First-principles data

compound & symmetry & theory & density of states at the Fermi level [per eV per atom] \\
\hline
Sn$_{4}$ZrHf & Amm2 & r2SCAN & 0.29 \\